We ran r2SCAN+U on Mo12Zn11CuO48 (#1) and found that its volume of the unit cell is 1035 Å³ and its number of atoms in the cell is 72.

When Al2RuNi (#119) is calculated with rVV10, the cell volume V is 106.9 Å³ and the number of atoms in the cell is 8.

When AuK4Cl3 (#221) is calculated with r2SCAN, the unit cell volume (8 atoms) is 261.6 Å³.

We ran MACE-MPA-0 (a learned potential that was trained on PBE), at its own relaxed structure and not DFT's on IrS2 (iridium disulfide) (#62) and found that its cell volume is 417.1 Å³ and its number of formula units Z is 8.

We ran SevenNet-l3i5 (machine-learned potential) on Sn3Co2 (#194) and found that its cell volume (10 atoms) is 190.2 Å³.

We ran HSE06 on Mn2Nd2Ca2O9 (#150) and found that its unit cell volume (45 atoms) is 563.4 Å³ and its volume per atom is 12.52 Å³.

When Pb4SrSe4S (#71) is calculated with HSE06, the unit cell volume is 581.7 Å³ and the number of atoms in the cell is 20.

We ran r2SCAN+rVV10 on Ba3P4 (#43) and found that its unit cell volume (56 atoms) is 1670 Å³.

We ran SevenNet-0 (machine-learned potential) on HfZrO4 (P21/m) and found that its unit cell volume (12 atoms) is 138.1 Å³ and its volume per atom is 11.50 Å³.

We ran PET-OMat-S (machine-learned potential) on Zn2MgS2Te (#156) and found that its unit cell volume (6 atoms) is 145.4 Å³.

We ran r2SCAN on TlZnCl3 (C2/m) and found that its unit cell volume (Z = 4) is 560.2 Å³ and its volume per atom is 28.01 Å³.

When Al3Ga3As4Bi2 (#8) is calculated with PET-OMAD-S+D3(BJ) (machine-learned potential), the unit cell volume is 590.3 Å³ and the number of atoms in the cell is 24.